| Compound | Symmetry | Functional | Result |
|---|---|---|---|
| MoPt2Se4Te2 | C2/m | HSE06 | net moment 0.28 μB/atom |
| C4H8AgNO3S2 | P21/c | r2SCAN+rVV10 | mean Bader charge (Ag) 0.48 e; mean Bader charge (C) -0.10 e; mean Bader charge (O) -0.58 e; mean Bader charge (N) 0.87 e; mean Bader charge (H) 0.09 e; mean Bader charge (S) 0.06 e |